Simulation summary

An Al atom occupying a Sn lattice site in BaSnS3 in Pnma was studied in r2SCAN+rVV10 with HSE06 band edges, where its (+1/0) donor level above the valence band equals 0.46 eV, its (+1/0) donor level below the conduction band equals 1.23 eV, its (0/-1) acceptor level above the valence band equals 0.49 eV and its (0/-1) acceptor level below the conduction band equals 1.20 eV. Within HSE06, O vacancy in Ba2AlNbO6 in Fm-3m is found to have a (+2/+1) double donor level above the valence band of 3.23 eV, a (+2/+1) double donor level below the conduction band of 1.26 eV, a (+1/0) donor level above the valence band of 3.71 eV, a (+1/0) donor level below the conduction band of 0.77 eV, a (0/-1) acceptor level above the valence band of 4.28 eV and a (0/-1) acceptor level below the conduction band of 0.20 eV. Within r2SCAN+rVV10 with HSE06 band edges, a native Tl interstitial in TlDySe2 in R-3m (remark: 4f levels left out) is found to have a (+1/0) donor level above the valence band of 0.97 eV, a (+1/0) donor level below the conduction band of 0.73 eV, a (0/-1) acceptor level above the valence band of 1.53 eV and a (0/-1) acceptor level below the conduction band of 0.17 eV. Within r2SCAN, holes trapped by the film itself in a-O0.6In0.4 (arithmetic mean over sites) (remark: the same calculation in HSE06 failed its lab check; a learned potential made the glass) is found to have a (+2/+1) double donor level above the valence band of 0.64 eV, a (+1/0) donor level above the valence band of 0.04 eV and a (+2/0) transition level above the valence band of 0.34 eV. A Mg atom occupying an In lattice site in Cu3In2GaSe6 in C2 (at (0, 0.5, 0), Wyckoff 2a) was studied in HSE06, where its (0/-1) acceptor level above the valence band equals 0.04 eV and its (0/-1) acceptor level below the conduction band equals 0.91 eV. A F atom occupying a Te lattice site in Cd3Te2Se in Cc (at (0.38, 0.25, 0.64), Wyckoff 4a) was studied in r2SCAN+rVV10 with HSE06 band edges, where its (+1/-1) transition level above the valence band equals 1.24 eV and its (+1/-1) transition level below the conduction band equals 0.23 eV. Within HSE06, a Mg-on-vanadium antisite in AgMgVO4 in Pnma is found to have a (+2/+1) double donor level above the valence band of 0.29 eV, a (+2/+1) double donor level below the conduction band of 3.53 eV, a (+1/0) donor level above the valence band of 0.90 eV, a (+1/0) donor level below the conduction band of 2.92 eV, a (0/-1) acceptor level above the valence band of 1.12 eV and a (0/-1) acceptor level below the conduction band of 2.70 eV. Within HSE06, a Se atom occupying a Cl lattice site in CdC4N2H4Cl2 in C2/m is found to have a (+1/0) donor level above the valence band of 1.59 eV, a (+1/0) donor level below the conduction band of 2.26 eV, a (0/-1) acceptor level above the valence band of 2.53 eV and a (0/-1) acceptor level below the conduction band of 1.31 eV. N on O's site in beta-Li3TaO4 in C2/c (site 8f at 0.17 0.38 0.86) was studied in HSE06, where its (+3/+2) triple donor level above the valence band equals 1.26 eV, its (+3/+2) triple donor level below the conduction band equals 4.95 eV, its (0/-1) acceptor level above the valence band equals 2.03 eV and its (0/-1) acceptor level below the conduction band equals 4.18 eV. A native Mg interstitial in CsMgH3 in R-3m was studied in DD-RSH-CAM (remark: further charges may be stable), where its (+2/+1) double donor level above the valence band equals 3.43 eV, its (+2/+1) double donor level below the conduction band equals 1.58 eV, its (+1/0) donor level above the valence band equals 3.54 eV and its (+1/0) donor level below the conduction band equals 1.47 eV. Within r2SCAN with HSE06 band edges, Tb on Rb's site in RbH2PO3 in P21/c (site 4e at 0.05 0.02 0.23) (remark: further charges may be stable; 4f levels left out) is found to have a (+2/0) transition level above the valence band of 4.94 eV and a (+2/0) transition level below the conduction band of 3.16 eV. Within HSE06, the Zn vacancy in 4H-ZnS (2b position, fractional coordinates 1/3, 2/3, 0.25) (remark: further charges may be stable) is found to have a (+2/0) transition level above the valence band of 0.64 eV, a (+2/0) transition level below the conduction band of 2.77 eV, a (0/-2) transition level above the valence band of 0.99 eV and a (0/-2) transition level below the conduction band of 2.42 eV. Ca vacancy in parawollastonite (CaSiO3) in P21/c (site 4e at 0.03 0.12 0.25) was studied in HSE06, where its (+2/+1) double donor level above the valence band equals 0.93 eV and its (+2/+1) double donor level below the conduction band equals 5.78 eV. N vacancy in Mg2GaPN4 in Pmn21 (site 4b at 0.22 0.81 0.09) was studied in DD-RSH-CAM (remark: further charges may be stable), where its (0/-1) acceptor level above the valence band equals 3.59 eV and its (0/-1) acceptor level below the conduction band equals 1.32 eV. Within DD-RSH-CAM, Li on Sr's site in SrAl4O7 in C2/c (remark: further charges may be stable) is found to have a (0/-1) acceptor level above the valence band of 2.81 eV and a (0/-1) acceptor level below the conduction band of 5.24 eV. A native Hg interstitial in ordered Mg0.5Hg0.5Se in P-4m2 was studied in r2SCAN+rVV10 with HSE06 band edges (remark: further charges may be stable), where its (+2/+1) double donor level above the valence band equals 1.47 eV, its (+2/+1) double donor level below the conduction band equals 0.04 eV, its (+1/0) donor level above the valence band equals 1.48 eV and its (+1/0) donor level below the conduction band equals 0.03 eV. Within HSE06, H in an interstitial position in ordered Cd0.5Zn0.5O in Pna2_1 is found to have a (+1/0) donor level above the valence band of 1.58 eV and a (+1/0) donor level below the conduction band of 0.02 eV. A H atom occupying a N lattice site in orthorhombic Ta3N5 (8f site, fractional coordinates 0, 0.05, 0.12) was studied in HSE06 (remark: further charges may be stable), where its (+2/+1) double donor level above the valence band equals 2.22 eV, its (+2/+1) double donor level below the conduction band equals 0.01 eV, its (+1/0) donor level above the valence band equals 2.24 eV and its (+1/0) donor level below the conduction band equals 0.00 eV. The S vacancy in CdS in P6_3mc (at (0, 0, 0.19), Wyckoff 2a) was studied in DD-RSH-CAM, where its (+2/0) transition level above the valence band equals 1.70 eV and its (+2/0) transition level below the conduction band equals 1.07 eV. A native P interstitial in zinc blende GaP was studied in r2SCAN with HSE06 band edges, where its (+3/+2) triple donor level above the valence band equals 0.03 eV, its (+3/+2) triple donor level below the conduction band equals 2.24 eV, its (+2/+1) double donor level above the valence band equals 0.09 eV, its (+2/+1) double donor level below the conduction band equals 2.18 eV, its (+1/0) donor level above the valence band equals 0.66 eV and its (+1/0) donor level below the conduction band equals 1.61 eV. A N atom occupying a Se lattice site in ordered Sc2Se0.5S2.5 in C2/m was studied in HSE06 (remark: further charges may be stable), where its (0/-1) acceptor level above the valence band equals 0.03 eV and its (0/-1) acceptor level below the conduction band equals 0.96 eV. Within r2SCAN, a defect pair of the Ga vacancy and a Ca atom occupying a Ga lattice site in wurtzite GaN (remark: the host may rearrange around Ca_Ga–v_Ga(0); the host may rearrange around Ca_Ga–v_Ga(-1); Ca_Ga–v_Ga can rearrange into a lower defect) is found to have a (0/-1) acceptor level above the valence band of 1.15 eV. Within HSE06, a defect pair of a S substitutional and a Bi substitutional in Ge-I is found to have a (+1/-1) transition level above the valence band of 0.69 eV and a (+1/-1) transition level below the conduction band of 0.05 eV. H in an interstitial position in Bi2O2Se in C2/c was studied in r2SCAN+rVV10 with HSE06 band edges, where its (+1/0) donor level above the valence band equals 1.61 eV and its (+1/0) donor level below the conduction band equals 0.00 eV. Within HSE06, a N atom occupying an O lattice site in Na4PbO4 in P-1 (Wyckoff position 2i (0.34, 0.35, 0.97)) is found to have a (+2/+1) double donor level above the valence band of 1.14 eV, a (+2/+1) double donor level below the conduction band of 1.68 eV, a (+1/0) donor level above the valence band of 1.70 eV and a (+1/0) donor level below the conduction band of 1.12 eV. Within PBE0, a defect pair of a Mg atom occupying a Hf lattice site and an Al atom occupying a Hf lattice site in o-HfO2 in Pca2_1 (remark: the host may rearrange around Al_Hf–Mg_Hf(-1)) is found to have a (-1/-3) transition level above the valence band of 2.19 eV. A Dy atom occupying a Ba lattice site in Ba4Nb2TeO12 in R3m (at (0, 0, 0), Wyckoff 3a) was studied in r2SCAN with HSE06 band edges (remark: 4f levels left out), where its (+1/-1) transition level above the valence band equals 2.74 eV and its (+1/-1) transition level below the conduction band equals 1.69 eV. A Li atom occupying a Mg lattice site in ordered Mg0.5Cd0.5Te in P3m1 was studied in DD-RSH-CAM (remark: further charges may be stable), where its (+1/-1) transition level above the valence band equals 0.25 eV and its (+1/-1) transition level below the conduction band equals 2.54 eV. A Ge-on-Cd antisite in ordered CdGe0.5Si0.5P2 in I-4 (at (0, 0, 0), Wyckoff 2a) was studied in r2SCAN with HSE06 band edges, where its (+2/+1) double donor level above the valence band equals 0.84 eV, its (+2/+1) double donor level below the conduction band equals 1.24 eV, its (+1/0) donor level above the valence band equals 1.14 eV and its (+1/0) donor level below the conduction band equals 0.94 eV. Li on Mg's site in Mg2ZnP2 in P3m1 (site 1a at 0 0 0) was studied in HSE06, where its (0/-1) acceptor level above the valence band equals 0.00 eV and its (0/-1) acceptor level below the conduction band equals 1.65 eV. Within r2SCAN with HSE06 band edges, a native O interstitial in ordered Ge0.25Si0.75O2 in P3_221 is found to have a (+1/0) donor level above the valence band of 1.39 eV, a (+1/0) donor level below the conduction band of 5.58 eV, a (0/-1) acceptor level above the valence band of 3.65 eV, a (0/-1) acceptor level below the conduction band of 3.32 eV, a (-1/-2) double acceptor level above the valence band of 4.63 eV and a (-1/-2) double acceptor level below the conduction band of 2.34 eV. Within HSE06, a Re atom occupying a Zr site in a-O0.6667Zr0.3333 (arithmetic mean over sites) (remark: this method failed its lab check; a learned potential made the glass) is found to have a (0/-1) acceptor level above the valence band of 4.09 eV and a (0/-1) acceptor level below the conduction band of 1.12 eV.